Simulation summary

Ir2 La1 Sc2 (#139) was studied in r2SCAN, where its field gradient Vzz (La) equals 7.09 ×10²¹ V/m², its field gradient's asymmetry (La) equals 0.00, its quadrupole coupling size (La) equals 35.3 MHz, its highest NQR line (La) equals 7.57 MHz, its field gradient Vzz (Sc) equals 1.25 ×10²¹ V/m² and its field gradient's asymmetry (Sc) equals 0.00.

As2 Ni1 Tm2 (#194) was studied in r2SCAN, where its unscreened plasma energy of free electrons equals 2.14 eV, its least unscreened plasma energy over polarisations equals 1.72 eV, its lowest plasmon equals 0.57 eV, its width of clear window above plasmon equals 0.00 eV, its sunlight absorbed by an opaque piece equals 57 % and its daylight through a 10 nm film equals 36 %.

gallium antimonate (#65) (temperature: 300, grain: 20, mass of: Ga, mass: 52.0) was studied in Boltzmann equation in r2SCAN+U, with Ga's mass set to 52, where its mean lattice thermal conductivity in grains of 20 nm at 300 K by the Boltzmann equation in r2SCAN+U, with one element's mass changed equals 10.62 W/(m K).

Cu1 Ir3 Sn4 Sr2 (#115) was studied in r2SCAN, where its field gradient Vzz (Sr) equals 2.76 ×10²¹ V/m², its field gradient's asymmetry (Sr) equals 0.63, its quadrupole coupling size (Sr) equals 20.4 MHz, its highest NQR line (Sr) equals 3.29 MHz, its field gradient Vzz (Cu) equals 2.94 ×10²¹ V/m² and its field gradient's asymmetry (Cu) equals 0.00.